Calculated properties

compound  symmetry  method  result
orthorhombic TlLaZnTe₃  Cmcm  r2SCAN+rVV10  Vzz at the Zn nucleus -2.68 ×10²¹ V/m²; EFG asymmetry parameter η at the Zn site 0.43; magnitude of CQ(Zn) 7.90 MHz; max. NQR freq. (Zn) 2.29 MHz
triclinic C₇H₅BrO₃  P1̄  r2SCAN+rVV10  Vzz at the Br nucleus 73.8 ×10²¹ V/m²; EFG asymmetry parameter η at the Br site 0.06; magnitude of CQ(Br) 551 MHz; max. NQR freq. (Br) 276 MHz
monoclinic W₂Cr₃B₄  P2₁/c  DFT (r2SCAN)  Vzz at the W nucleus 11.1 ×10²¹ V/m²; EFG asymmetry parameter η at the W site 0.32
tetragonal Hf₂PtAl₂  P4/mbm  DFT (r2SCAN)  Vzz at the Hf nucleus -17.8 ×10²¹ V/m²; magnitude of CQ(Hf) 1453 MHz; max. NQR freq. (Hf) 311 MHz; Vzz at the Al nucleus 0.89 ×10²¹ V/m²; EFG asymmetry parameter η at the Al site 0.22